First-principles data

formula  symmetry  theory  remark  result
RbLiPtF6  P312  DFT-LDA  -  cell volume V 136.7 Å³; number of formula units Z 1
WRh4  I4/mmm  LAK  -  cell volume V 148.6 Å³; number of formula units Z 2; volume per atom 14.86 Å³
TiW6Al  P4/mmm  DFT (r2SCAN)  -  cell volume V (8 atoms) 126.1 Å³
GeBiSbTe4  I-4m2  DFT (PBE)  -  cell volume V (Z = 2) 464.5 Å³; volume per atom 33.18 Å³
AsH  Ama2  HSE06+D3(BJ)  -  cell volume V (Z = 4) 121.2 Å³
Hf2ZrTiO8  Pmm2  PET-OMat-S (machine-learned potential)  -  cell volume V 132.8 Å³; number of formula units Z 1; volume per atom 11.07 Å³
HfMo3N4  Pm-3m  PET-OMat-S (machine-learned potential)  -  cell volume V (Z = 1) 84.37 Å³
epsilon-iron  -  MACE-MPA-0 (machine-learned potential)  not the ground state  cell volume V 20.12 Å³; number of atoms in the cell 2
In5Bi2Te  Cm  r2SCAN+rVV10  -  cell volume V (16 atoms) 464.0 Å³
V2Co3RhGa2  P4_2/mcm  DFT (PBE)  -  cell volume V (16 atoms) 200.2 Å³
Mg2TiO4 (magnesium orthotitanate)  Imma  DFT (r2SCAN)  -  cell volume V (Z = 8) 598.6 Å³
Cd3BN3  P4/mmm  DFT (PBEsol)  -  cell volume V 93.08 Å³; number of formula units Z 1
TiVN2  Pmm2  LAK  -  cell volume V (Z = 1) 37.66 Å³; volume per atom 9.415 Å³
BaMg3O4  Cmmm  DFT (r2SCAN)  -  cell volume V (16 atoms) 197.3 Å³
Sr2TiF6  Cmcm  r2SCAN+U  -  cell volume V 522.4 Å³; number of formula units Z 4
Ti5VSn2O2  Amm2  PET-OMat-S (machine-learned potential)  doubtful: it relaxed to a cell whose proportions differ from the given one's by over 8%  cell volume V 301.8 Å³; number of atoms in the cell 20
In2Al2P3Sb  Cmm2  PET-OMAD-S (machine-learned potential)  -  cell volume V (16 atoms) 396.1 Å³
fcc palladium  -  PW91  -  cell volume V 61.37 Å³; number of atoms in the cell 4
La2BiAs  P4/mmm  PBEsol+D3  -  cell volume V 125.3 Å³; number of formula units Z 1; volume per atom 31.32 Å³
Sn2P2S6 (tin thiohypodiphosphate)  Pc  SCAN  -  cell volume V 484.4 Å³; number of atoms in the cell 20
AgInSeS  I2_12_12_1  DFT (PBEsol)  -  cell volume V 407.3 Å³; number of atoms in the cell 16; volume per atom 25.45 Å³
Ga3NAsSb  P3m1  PET-MAD-S 1.6 (machine-learned potential)  -  cell volume V 247.1 Å³; number of formula units Z 2
Cs2Cu2SnS4  C2  DFT (r2SCAN)  -  cell volume V (Z = 2) 553.0 Å³
GaAl4Sb5  R3m  DFT (r2SCAN)  -  cell volume V (hexagonal axes) 880.4 Å³; number of formula units Z 3; volume per atom 29.35 Å³